{"formula": "orthorhombic Zr3B3N", "sg": "No. 63", "case": "spin-orbit: if heavy", "xc": "phonons alone in r2SCAN, at 300 K", "phonon-limited resistivity at 300 K in r2SCAN, with any correction for spin-orbit coupling [μΩ cm]": 44.83, "mean free path of electrons at 300 K in r2SCAN, with any correction for spin-orbit coupling [nm]": 5.7}